Ta2MgN4 (P4_122)
functional: r²SCAN
volume of the conventional unit cell (Z = 4): 332.4 Å³

alpha-silver gallium oxide (R-3m)
functional: BLYP+D3(BJ)
volume of the conventional unit cell (hexagonal axes, 12 atoms): 149.7 Å³

ordered SrTe0.2Se0.8 (I4/mmm)
functional: PBEsol
volume of the conventional unit cell: 623.5 Å³
number of atoms in the cell: 20

tricalcium silicate (P-43m)
functional: rigid-ion Morse (force field)
volume of the conventional unit cell (Z = 1): 125.7 Å³